Formula	Symmetry	Functional	Average interband ε_2 from 800 to 2500 nm	Average 700–1350 nm optical absorption per particle volume for a small spherical nanoparticle in water [μm² per μm³]	Average 400–700 nm optical absorption per particle volume for a small spherical nanoparticle in water [μm² per μm³]
TiW3	Fm-3m	r2SCAN	27.3	5.2	12.4